DFT results

* hexagonal HfMoN2 [#187]: DFT-r2SCAN unit cell volume (4 atoms) 43.62 Å³
* Sr2ZnN2 [I4/mmm]: PET-OMAD-S+D3(BJ) (machine-learned potential) unit cell volume (Z = 2) 178.9 Å³
* orthorhombic SrAg2GaSn [#44]: DFT-r2SCAN volume of the unit cell (Z = 2) 235.2 Å³
* hexagonal Ta3Nb2N5 [#187]: SevenNet-0 (machine-learned potential) unit cell volume 110.1 Å³, number of formula units Z 1, volume per atom 11.01 Å³
* ScAlO3 [C2/m]: MACE-MPA-0 (machine-learned potential) unit-cell volume (20 atoms) 231.2 Å³
* monoclinic Ac(CN2)Cl [#11]: DFT-r2SCAN cell volume 173.9 Å³, number of atoms in the cell 10
* RbCuPdTe5 [P21/m]: DFT-r2SCAN volume of the conventional unit cell (Z = 2) 521.6 Å³
* tetragonal LaNiRuGe2 [#119]: DFT-r2SCAN unit cell volume 181.0 Å³, number of formula units Z 2, volume per atom 18.10 Å³
* rhombohedral Cs4NaLiGa2Cl12 [#160]: DFT-PBE unit cell volume (hexagonal axes, 60 atoms) 1744 Å³, volume per atom 29.07 Å³
* orthorhombic TaPtAl2 [#65]: AM05 cell volume 122.1 Å³, number of formula units Z 2
* orthorhombic InGaAs2 [#26]: DFT (LDA) unit cell volume 198.6 Å³, number of formula units Z 2, volume per atom 24.82 Å³
* tetragonal gallium(III) arsenate (GaAsO4) [#121]: DFT-r2SCAN unit cell volume 150.2 Å³, number of formula units Z 2
* In3Ga3AsP5 [Cm]: DFT-PBEsol unit cell volume (24 atoms) 555.1 Å³, volume per atom 23.13 Å³
* trigonal ScAl3B2N6 [#156]: DFT-PBE cell volume V 116.6 Å³, number of formula units Z 1
* CaCu5-type NdPt5: DFT-PBEsol unit cell volume (6 atoms) 107.8 Å³
* Na3VO4 [P-43m]: LAK unit cell volume (8 atoms) 116.5 Å³, volume per atom 14.57 Å³
* AlIn2N3 [Cmc21]: PET-OMAD-S (machine-learned potential) volume of the conventional unit cell (Z = 4) 326.2 Å³
* La6CoRhC8 [P-1]: MS-PBEl unit cell volume 278.2 Å³, number of atoms in the cell 16
* monoclinic Ta3SiGe5 [#5]: DFT-PBEsol conventional cell volume (18 atoms) 280.0 Å³, volume per atom 15.56 Å³
* rhombohedral MgSc2SiO6 [#146]: DFT-r2SCAN unit cell volume (hexagonal axes) 298.9 Å³, number of atoms in the cell 30, volume per atom 9.963 Å³
* monoclinic InGaAl2P2Sb2 [#6]: DFT (LDA) cell volume (8 atoms) 199.8 Å³, volume per atom 24.98 Å³
* hexagonal Zr6CoSb2 [#189]: DFT-r2SCAN unit cell volume 191.2 Å³, number of atoms in the cell 9, volume per atom 21.24 Å³
* TaNbC2 [P-6m2]: DFT-PBE unit cell volume 52.72 Å³, number of atoms in the cell 4, volume per atom 13.18 Å³
* orthorhombic IrNi2Si6 [#71]: optB86b-vdW volume of the conventional unit cell (18 atoms) 251.8 Å³
* SrHfH6 [C2/m]: PET-MAD-S 1.6 (machine-learned potential) unit cell volume (16 atoms) 144.0 Å³
* elemental silicon (Si): LAK conventional cell volume 162.8 Å³, number of atoms in the cell 8, volume per atom 20.35 Å³
* InAl3P4 [P3m1]: DFT-PBEsol unit cell volume (8 atoms) 172.9 Å³
* LaCuIn [P63/mmc]: DFT-PBEsol unit cell volume (6 atoms) 138.4 Å³
* cubic SrTe2 [#205]: PET-OMat-S+D3(BJ) (machine-learned potential) conventional cell volume (Z = 4) 477.2 Å³
* tetragonal CuZrP2 [#129]: mBEEF volume of the unit cell (Z = 2) 119.2 Å³
* C35H24Cu2N2O14 [P-1]: r2SCAN+rVV10 volume of the conventional unit cell (77 atoms) 827.8 Å³
* cubic Cd7SiAs6 [#198]: r2SCAN+rVV10 unit cell volume 1362 Å³, number of formula units Z 4